When CaFe₂Se₄ in I422 (start: HSE06) is calculated with spin-polarised G0W0 from HSE06 (with PBEsol+U's spin-orbit coupling added), the band gap by G0W0 from HSE06 with spin-orbit coupling is 2.20 eV. We ran spin-polarised G0W0 from HSE06 (with PBE+U's spin-orbit coupling added) on InCrO₃ in R3c (start: HSE06) and found that its band gap by G0W0 from HSE06 with spin-orbit coupling is 3.80 eV, its splitting of the conduction edge between the spins by G0W0 from HSE06 with spin-orbit coupling is 0.07 eV and its margin from the conduction edge up to the lowest empty d level by G0W0 from HSE06 with spin-orbit coupling is 0.94 eV. When Zn₂FeO₃ in Cmc2₁ (start: HSE06) is calculated with spin-polarised G0W0 from HSE06 (with PBE+U's spin-orbit coupling added), the band gap by G0W0 from HSE06 with spin-orbit coupling is 1.32 eV, the splitting of the conduction edge between the spins by G0W0 from HSE06 with spin-orbit coupling is 0.00 eV and the margin from the conduction edge up to the lowest empty d level by G0W0 from HSE06 with spin-orbit coupling is 3.26 eV.